Within PBEsol, Ta3Nb3As3SbP2 (space group C2) is found to have an atomic volume of 17.2 Å3/atom.